Simulation summary

## HgNaK2F6 (space group P21/c)
r²SCAN results
Hg–F nearest-neighbor distance: 2.08 angstrom
Na–F nearest-neighbor distance: 2.18 angstrom
K–F nearest-neighbor distance: 2.62 angstrom

## IrInSe3 (space group C2/m)
r2SCAN+rVV10 results
Ir–Se nearest-neighbor distance: 2.46 angstrom
In–Se nearest-neighbor distance: 2.69 angstrom

## MnCuRbS2 (space group I-4m2)
r²SCAN results
Cu–S nearest-neighbor distance: 2.40 angstrom
Mn–S nearest-neighbor distance: 2.40 angstrom
Rb–S nearest-neighbor distance: 3.48 angstrom

## Eu2BN2Br (space group R-3m)
r²SCAN results
B–N nearest-neighbor distance: 1.34 angstrom
Eu–N nearest-neighbor distance: 2.47 angstrom
Eu–Br nearest-neighbor distance: 3.24 angstrom

## Cu3Au-type Ir3Ta
r²SCAN results
Ta–Ir nearest-neighbor distance: 2.76 angstrom

## InAg4F7 (space group P-1)
r²SCAN results
In–F nearest-neighbor distance: 2.06 angstrom
Ag–F nearest-neighbor distance: 2.21 angstrom

## Sn12GaCa3 (space group P4/mmm)
r²SCAN results
Ga–Sn nearest-neighbor distance: 3.29 angstrom
Sn–Sn nearest-neighbor distance: 3.29 angstrom
Ca–Sn nearest-neighbor distance: 3.33 angstrom

## InPtScLi (space group F-43m)
r²SCAN results
Li–In nearest-neighbor distance: 2.82 angstrom
Sc–Pt nearest-neighbor distance: 2.82 angstrom

## SnKF3 (space group P-1)
r²SCAN results
Sn–F nearest-neighbor distance: 2.02 angstrom
K–F nearest-neighbor distance: 2.59 angstrom

## Cu2Ir3Sr (space group P6/mmm)
r²SCAN results
Ir–Cu nearest-neighbor distance: 2.57 angstrom
Sr–Cu nearest-neighbor distance: 3.06 angstrom

## GaAuY2 (space group P4/mmm)
r²SCAN results
Y–Au nearest-neighbor distance: 3.10 angstrom
Y–Ga nearest-neighbor distance: 3.11 angstrom

## Nb4BSe5 (space group C2/m)
r²SCAN results
Nb–B nearest-neighbor distance: 2.17 angstrom
Nb–Se nearest-neighbor distance: 2.57 angstrom